Calculated properties

Within r²SCAN+rVV10 with HSE06 band edges, Pnma SrHfO3(010) on P4mm BaTiO3(100) is found to have a valence band offset E<sub>v</sub>(SrHfO<sub>3</sub>) − E<sub>v</sub>(BaTiO<sub>3</sub>) of -0.43 eV and a conduction band offset E<sub>c</sub>(SrHfO<sub>3</sub>) − E<sub>c</sub>(BaTiO<sub>3</sub>) of 2.03 eV.
orthorhombic barium iodide (100)/orthorhombic tantalum(V) nitride (110) was studied in r²SCAN+rVV10 with HSE06 band edges, where its valence band offset E<sub>v</sub>(BaI<sub>2</sub>) − E<sub>v</sub>(Ta<sub>3</sub>N<sub>5</sub>) equals -0.580 eV and its conduction band offset E<sub>c</sub>(BaI<sub>2</sub>) − E<sub>c</sub>(Ta<sub>3</sub>N<sub>5</sub>) equals 1.08 eV.
monoclinic AlGa<sub>3</sub>N<sub>4</sub>(010) [wurtzite (11-20)]/tetragonal thallium monoselenide (110) was studied in r²SCAN+rVV10 with HSE06 band edges, where its valence band offset E<sub>v</sub>(AlGa<sub>3</sub>N<sub>4</sub>) − E<sub>v</sub>(TlSe) equals -1.69 eV and its conduction band offset E<sub>c</sub>(AlGa<sub>3</sub>N<sub>4</sub>) − E<sub>c</sub>(TlSe) equals 1.52 eV.
rhombohedral ferric oxide (01-12)/hexagonal zinc oxide (11-20) was studied in r²SCAN+rVV10 with HSE06 band edges, where its valence band offset E<sub>v</sub>(Fe<sub>2</sub>O<sub>3</sub>) − E<sub>v</sub>(ZnO) equals 0.331 eV and its conduction band offset E<sub>c</sub>(Fe<sub>2</sub>O<sub>3</sub>) − E<sub>c</sub>(ZnO) equals 1.25 eV.
Within r²SCAN+rVV10 with HSE06 band edges, tetragonal AgIn<sub>5</sub>Se<sub>8</sub>(001)/cubic silicon(100) is found to have a valence band offset E<sub>v</sub>(AgIn<sub>5</sub>Se<sub>8</sub>) − E<sub>v</sub>(Si) of -0.28 eV and a conduction band offset E<sub>c</sub>(AgIn<sub>5</sub>Se<sub>8</sub>) − E<sub>c</sub>(Si) of -0.21 eV.
orthorhombic silicon diselenide (110)/monoclinic lanthanum disilicate (001) was studied in r²SCAN+rVV10 with HSE06 band edges, where its valence band offset E<sub>v</sub>(SiSe<sub>2</sub>) − E<sub>v</sub>(La<sub>2</sub>Si<sub>2</sub>O<sub>7</sub>) equals 0.883 eV and its conduction band offset E<sub>c</sub>(SiSe<sub>2</sub>) − E<sub>c</sub>(La<sub>2</sub>Si<sub>2</sub>O<sub>7</sub>) equals -3.41 eV.
orthorhombic Bi<sub>2</sub>GeO<sub>5</sub>(100)/monoclinic hafnium triselenide (001) was studied in r²SCAN+rVV10 with HSE06 band edges, where its valence band offset E<sub>v</sub>(Bi<sub>2</sub>GeO<sub>5</sub>) − E<sub>v</sub>(HfSe<sub>3</sub>) equals -2.15 eV.
trigonal aluminum phosphate (10-10)/rhombohedral RbLuS<sub>2</sub>(10-14) was studied in r²SCAN+rVV10 with HSE06 band edges, where its valence band offset E<sub>v</sub>(AlPO<sub>4</sub>) − E<sub>v</sub>(RbLuS<sub>2</sub>) equals -2.93 eV and its conduction band offset E<sub>c</sub>(AlPO<sub>4</sub>) − E<sub>c</sub>(RbLuS<sub>2</sub>) equals 1.68 eV.